Computed values

BEEF-vdW run on La8SiBi5 (I-4), neutral He interstitial, 28-atom cell finished: electronic DOS in a window of about ±0.4 eV centered on the Fermi energy = 0.936 states/eV per atom
r2SCAN+SOC run on Ta2Nb2Mn (I4/mmm, No. 139), Sc-for-Ta substitution, 1 of 10 replaced finished: electronic DOS in a window of about ±0.4 eV centered on the Fermi energy = 0.932 states/eV per atom
HSE06 run on YLu2Sc3Pd6 (Immm), +0.5% uniaxial strain along [001] finished: electronic DOS in a window of about ±0.4 eV centered on the Fermi energy = 0.502 states/eV per atom, energy relative to the unstrained structure = 0.160 meV/atom, axial stress under uniaxial loading (tensile positive) = 0.490 GPa
HSE06 run on Ni4V2Ge5 (Ibam, No. 72), uniaxial strain ε = +1% along [100] finished: electronic DOS in a window of about ±0.4 eV centered on the Fermi energy = 0.421 states/eV per atom
HSE06 run on Sr4MgZnAl2In4 (P1, No. 1) finished: electronic DOS in a window of about ±0.4 eV centered on the Fermi energy = 0.337 states/eV per atom, mixing energy relative to Sr2MgAlIn2 and Sr2ZnAlIn2 in the Cm structure = 2.628 meV/atom
rVV10 run on Hf2Se3Te (C2/m), neutral O interstitial, 24-atom cell finished: electronic DOS in a window of about ±0.4 eV centered on the Fermi energy = 0.118 states/eV per atom
HSE06 run on Hf2Ti3Rh (R-3m, No. 166), neutral Hf-site vacancy, 24-atom simulation cell finished: electronic DOS in a window of about ±0.4 eV centered on the Fermi energy = 0.924 states/eV per atom
r²SCAN run on Ru2Co2Cu4Al7Cd (I4mm, No. 107), close dopant pair finished: electronic DOS in a window of about ±0.4 eV centered on the Fermi energy = 0.300 states/eV per atom
r²SCAN run on TiFeSi (P-62m), neutral Si-on-Ti antisite, 27-atom cell (remark: doubtful) finished: electronic DOS in a window of about ±0.4 eV centered on the Fermi energy = 0.574 states/eV per atom, spin polarization near the Fermi level = -10.33 %, cell spin magnetic moment = 10.3 μ_B, maximum local spin moment = 2.318 μ_B
rVV10 run on ZrSn3Se8 (P2/m) (remark: doubtful) finished: electronic DOS in a window of about ±0.4 eV centered on the Fermi energy = 0.279 states/eV per atom
r2SCAN+rVV10 run on TaIrCo6 (P4/mmm, No. 123), neutral Ta-on-Ir antisite, 32-atom simulation cell finished: electronic DOS in a window of about ±0.4 eV centered on the Fermi energy = 0.787 states/eV per atom, spin polarization near the Fermi level = -54.90 %, cell spin magnetic moment = 30.55 μ_B, maximum local spin moment = 1.661 μ_B
optB86b-vdW run on IrRh2NiAl4 (Amm2, No. 38) finished: electronic DOS in a window of about ±0.4 eV centered on the Fermi energy = 0.421 states/eV per atom
LDA run on BaCdPt2In (F222, No. 22) finished: electronic DOS in a window of about ±0.4 eV centered on the Fermi energy = 0.477 states/eV per atom
LDA run on Y2Ir3GaSi4 (P-4m2, No. 115), Cd-for-Ga substitution, 1 of 4 replaced finished: electronic DOS in a window of about ±0.4 eV centered on the Fermi energy = 0.475 states/eV per atom
HSE06 run on Mg6ZnGa (Amm2, No. 38) finished: electronic DOS in a window of about ±0.4 eV centered on the Fermi energy = 0.337 states/eV per atom
r²SCAN run on CaYTeSe (Cm, No. 8) finished: electronic DOS in a window of about ±0.4 eV centered on the Fermi energy = 0.397 states/eV per atom
BEEF-vdW run on CuInTe2 (Cm, No. 8) finished: electronic DOS in a window of about ±0.4 eV centered on the Fermi energy = 0.185 states/eV per atom
HSE06 run on Rb2In2PbSn (P4mm, No. 99) (remark: doubtful) finished: electronic DOS in a window of about ±0.4 eV centered on the Fermi energy = 0.211 states/eV per atom
GAM run on Y2FeZnC (P4/mmm, No. 123), Cu-for-Fe substitution, 1 of 6 replaced finished: electronic DOS in a window of about ±0.4 eV centered on the Fermi energy = 0.578 states/eV per atom
r2SCAN+rVV10 run on Y2Zn4AlGa3 (C222) finished: electronic DOS in a window of about ±0.4 eV centered on the Fermi energy = 0.229 states/eV per atom, mixing energy relative to YZn2Ga2 and YZn2Al2 in the I4/mmm structure = -0.526 meV/atom
LDA run on MnO4 (P2/m), spins alternating (100) planes finished: electronic DOS in a window of about ±0.4 eV centered on the Fermi energy = 0.683 states/eV per atom, maximum local spin moment = 0.849 μ_B
PBEsol run on AuIn (Pnma) finished: electronic DOS in a window of about ±0.4 eV centered on the Fermi energy = 0.305 states/eV per atom
r²SCAN run on Nb6MoCo5 (Immm, No. 71) finished: electronic DOS in a window of about ±0.4 eV centered on the Fermi energy = 0.545 states/eV per atom, spin polarization near the Fermi level = 38.97 %, maximum local spin moment = 1.705 μ_B
TM run on B19 TiPt (Pmma), Zr substituting for Ti, 25% Zr finished: electronic DOS in a window of about ±0.4 eV centered on the Fermi energy = 0.945 states/eV per atom